First-principles data

1. V₃Mo₂Pd in P4/mmm: r²SCAN volume of the conventional unit cell (Z = 1) 86.05 Å³
2. Sr₄PdAu₇Sn₂Ge₆ in I4̄2m: GGA-PBEsol unit-cell volume (Z = 2) 866.0 Å³
3. Cd₂GeSe₄ in I4̄2m: LDA unit cell volume 367.9 Å³, number of formula units Z 2, volume per atom 26.28 Å³
4. RuF2Cl2 in Cmmm: r²SCAN+rVV10 (remark: not the ground state) unit cell volume 173.7 Å³, number of formula units Z 2